V2MoRe (space group F-43m) was studied in RPA@r2SCAN, where its ΔH_f equals -0.24 eV per atom.